We ran r2SCAN+rVV10 on a chemically disordered alloy of PtTeS (space group P-3m1) and found that its enthalpy of mixing is 59.5 meV/atom, its enthalpic interaction parameter is 0.357 eV per shared site, its volumetric mass density is 8.51 g/cc and its excess volume relative to Vegard's law is 6.3 %.
We ran DFT (r2SCAN) on Sc6ZnSe3S2 (space group C2/m) and found that its real dielectric function ε_1(633 nm) is -2.4 and its imaginary part of the dielectric constant at a wavelength of 633 nm is 9.7.
When TiFrSe2 (space group C2/c) is calculated with r2SCAN+rVV10, the formation energy from the elements is -1.44 eV/atom.
We ran hybrid DFT (HSE06) on GaPbIO6 (space group P312) and found that its calculated bandgap energy is 3.15 eV.
We ran r2SCAN+rVV10 with HSE06 band edges on hexagonal Ta2GaC(0001) on top of hexagonal WS2(0001) (remark: this method failed a lab check: a barrier's change between two metals on one substrate) and found that its Schottky barrier height for electrons is 0.646 eV and its Schottky barrier height for holes is 0.858 eV.
When GaRhYSb3 (space group Cmce) is calculated with r2SCAN+rVV10, the mean atomic volume is 23.1 Å^3/atom.
When InMgLaCa (space group F-43m) is calculated with DFT (r2SCAN), the absorptive part of the interband relative permittivity at 3 eV is 5.9 and the absorptive part of the interband relative permittivity at 5 eV is 4.2.
We ran DFT (r2SCAN) on CaIn2TiO6 (space group R3) and found that its bulk modulus K is 164 GPa.
We ran DFT (r2SCAN) on Nb2SrBa3O9 (space group P-3m1) and found that its strontium electric field gradient (V_zz) is -8.93 ×10²¹ V/m², its η of the EFG at Sr is 0.00, its magnitude of the Sr quadrupole coupling constant is 65.8 MHz, its highest-frequency Sr NQR line is 11.0 MHz, its niobium electric field gradient (V_zz) is 2.89 ×10²¹ V/m² and its η of the EFG at Nb is 0.00.
When TaMnMgO6 (space group P42nm) is calculated with r2SCAN+U, the Mn 3d electron count per atom (filled states) is 4.7, the DOS-weighted average of E − E_F over occupied Mn 3d states is -4.20 eV, the Ta 5d electron count per atom (filled states) is 2.3, the DOS-weighted average of E − E_F over occupied Ta 5d states is -3.97 eV, the O 2p electron count per atom (filled states) is 4.9 and the DOS-weighted average of E − E_F over occupied O 2p states is -2.72 eV.
We ran r2SCAN+U shifted to the HSE06 gap on Fe2Ra3O8 (space group R-3m) and found that its RI at 589 nm (polarization ⊥ c) is 2.10 and its n (E ∥ c, λ = 589 nm) is 0.99.
We ran DFT (r2SCAN) on Sc3PN (space group Cmcm) and found that its modulus of rigidity is 90.4 GPa, its Young's modulus (Y) is 218 GPa, its Poisson's coefficient ν is 0.20, its volumetric mass density is 3.79 g/cc, its hydrostatic bulk modulus is 122 GPa and its universal elastic anisotropy index is 0.17.